{"compound": "TmAu3", "space_group": "Pmmn, no. 59", "method": "BLYP", "conventional cell volume (Z = 2) [Å³]": 169.4}
{"compound": "Ca3Ag3Mg4F17", "space_group": "Pmc21, no. 26", "method": "r²SCAN+rVV10", "cell volume V (54 atoms) [Å³]": 656.6}
{"compound": "SrCu", "space_group": "R-3m", "method": "DFT-HSE06", "unit cell volume (hexagonal axes) [Å³]": 387.6, "number of formula units Z": 6}
{"compound": "Mo2N", "space_group": "R-3m, no. 166", "method": "DFT-HSE06", "volume of the conventional unit cell (hexagonal axes, 9 atoms) [Å³]": 105.4}
{"compound": "K2ZnV2O7", "space_group": "P-421m, no. 113", "method": "r²SCAN+U", "volume of the unit cell (Z = 2) [Å³]": 397.0}
{"compound": "AuCu3-type ScIn3", "space_group": "Pm-3m", "method": "DFT-PBEsol", "volume of the unit cell [Å³]": 88.31, "number of formula units Z": 1, "volume per atom [Å³]": 22.08}
{"compound": "Ba2VO4", "space_group": "P21/c, no. 14", "method": "DFT-HSE06", "volume of the unit cell [Å³]": 486.4, "number of atoms in the cell": 28, "volume per atom [Å³]": 17.37}
{"compound": "Zn3CoTe4", "space_group": "P-43m, no. 215", "method": "r²SCAN+rVV10", "conventional cell volume (Z = 1) [Å³]": 221.0}
{"compound": "NaLiTe", "space_group": "P63mc", "method": "r²SCAN+rVV10", "volume of the conventional unit cell [Å³]": 142.2, "number of formula units Z": 2}
{"compound": "Rb3Mo2Cl9", "space_group": "R3m, no. 160", "method": "DFT-r2SCAN", "cell volume V (hexagonal axes, Z = 3) [Å³]": 1195}
{"compound": "In3GaN3Sb", "space_group": "Cm, no. 8", "method": "DFT-r2SCAN", "cell volume V (16 atoms) [Å³]": 314.6, "volume per atom [Å³]": 19.66}
{"compound": "TiNb2RuN4", "space_group": "P-3m1", "method": "r²SCAN+SOC", "conventional cell volume (8 atoms) [Å³]": 82.82}